At the DFT-r2SCAN level, ordered V3As0.5P0.5 (Pm-3) shows a cell volume V (8 atoms) of 101.1 Å³.

At the TM level, NbTiN (P31m) shows a cell volume V of 114.9 Å³ and a number of formula units Z of 3.

According to DFT-r2SCAN, CsBiSe2 (R3m) has a cell volume V (hexagonal axes) of 411.8 Å³ and a number of atoms in the cell of 12.

According to r²SCAN+rVV10, LuTeI (P3m1) has a cell volume V (Z = 1) of 107.7 Å³ and a volume per atom of 35.89 Å³.